Formula & Space group & System & Method & Root-mean-square displacement of Ag along one axis at 298 K by r2SCAN [Å] \\
\hline
tetragonal KNa₂AgBr₄ & I4̄m2 & element: Ag & r2SCAN+rVV10, harmonic & 0.226 \\